Computed values

Within r2SCAN with HSE06 band edges, zinc on the indium site (Zn_In) in ZnInAlO4 in Cmcm (remark: further charges may be stable) is found to have an emission width at 300 K (electron capture at charge 0) of 0.67 eV.

Within r2SCAN+rVV10 with HSE06 band edges, scandium replacing beryllium (Sc_Be) in α-BeCl2 in Ibam is found to have an emission width at 300 K (hole capture at charge 0) of 0.45 eV.

Within DD-RSH-CAM, chromium replacing barium (Cr_Ba) in tetragonal BaTiO3 in P4mm (remark: further charges may be stable; By its imaginary polar vibration the perfect crystal would distort at 0 K, and these numbers are for the undistorted form) is found to have an emission width at 300 K (hole capture at charge 0) of 0.70 eV.

Within r2SCAN with HSE06 band edges, Cr on Sn's site in Be2Sn2As3P in C2 is found to have an emission width at 300 K (electron capture at charge 0) of 0.25 eV.

Within r2SCAN+rVV10 with HSE06 band edges, chromium replacing tungsten (Cr_W) in tungstenite (WS2) in P6_3/mmc is found to have an emission width at 300 K (hole capture at charge -1) of 0.20 eV.

O vacancy in Mg3Al2Si3O12 in Ia-3d was studied in r2SCAN with HSE06 band edges (remark: further charges may be stable), where its emission width at 300 K (hole capture at charge 0) equals 0.91 eV.

Interstitial Y in Y2O2Te in I4/mmm was studied in r2SCAN with HSE06 band edges (remark: further charges may be stable), where its emission width at 300 K (electron capture at charge +3) equals 0.36 eV.

C on N's site in Mg2GeSiN4 in Pmn21 (site 4b at 0.24 0.81 0.09) was studied in r2SCAN with HSE06 band edges (remark: further charges may be stable), where its emission width at 300 K (electron capture at charge 0) equals 0.54 eV.

Magnesium on the strontium site (Mg_Sr) in SrMg2S3 in P-3m1 was studied in r2SCAN with HSE06 band edges, where its emission width at 300 K (electron capture at charge +1) equals 0.59 eV.

Within r2SCAN with HSE06 band edges, arsenic on the indium site (As_In) in InGa7As8 in F-43m (remark: further charges may be stable) is found to have an emission width at 300 K (electron capture at charge +2) of 0.23 eV.

Within r2SCAN with HSE06 band edges, F on O's site in Mg2GeO4 in Fd-3m is found to have an emission width at 300 K (hole capture at charge 0) of 0.85 eV.

Within r2SCAN with HSE06 band edges, an oxygen vacancy (V_O) in Y2Hf2O5Se2 in I4/mmm (Wyckoff position 8g (0, 0.5, 0.1)) (remark: further charges may be stable) is found to have an emission width at 300 K (electron capture at charge +1) of 0.50 eV.